Calculated properties

| compound | space group | functional | cell volume V (hexagonal axes, Z = 3) [Å³] | volume per atom [Å³] |
|---|---|---|---|---|
| rhombohedral intermetallic Ca₂RhZn₃ | R-3m | vdW-DF-C09 | 326.8 | 18.16 |